Calculated properties

## ZrGa$_2$I$_4$Br$_2$ (C2/m, #12)
r2SCAN+rVV10 results
unit-cell volume: 666.4 Å³
number of formula units Z: 2

## Zn$_4$CdO$_5$ (I$\bar{4}$m2, #119)
r²SCAN results
unit-cell volume: 251.8 Å³
number of formula units Z: 2

## NiCu$_2$SiS$_3$Te (Cm, #8)
r²SCAN results
cell volume: 306.1 Å³
number of formula units Z: 2

## AuLaSi (Pmmm, #47)
GGA-PBEsol results
unit-cell volume (6 atoms): 134.9 Å³